Task: estimate the PBEsol result for the In-Pd-Ni compound In2PdNi [P4/mmm] (+6.75% shear strain between [001] and [100]).
Answer: theoretical bandgap energy 0.00 eV

Q: What does r2SCAN+rVV10 give for RhVS4 [C2/m]?
A: The theoretical bandgap energy is 0.80 eV.

Q: What does r²SCAN give for Pt3SeS2 [P42/mmc]?
A: The theoretical bandgap energy is 0.59 eV.

Task: estimate the HSE06 result for potassium cadmium antimonide (K2CdSb2) [C2/m].
Answer: theoretical bandgap energy 0.00 eV

Task: estimate the HSE06 result for Pr3Si2S8Br [C2/c] (remark: 4f levels left out).
Answer: theoretical bandgap energy 3.68 eV

Q: What does GW (G0W0 from r2SCAN) give for MgHgSi2P4 [I-4]?
A: The theoretical bandgap energy is 2.31 eV.

Task: estimate the rSCAN result for potassium cadmium fluoride (K2CdF6) [Fm-3m] (on the lattice of Rb2CdF6) (remark: doubtful: a missing or small moment may come from starting with too little spin, or none).
Answer: theoretical bandgap energy 0.00 eV

Q: What does PBEsol give for the Li-Sc-Au-Tl compound LiScAuTl [F-43m]?
A: The theoretical bandgap energy is 0.18 eV.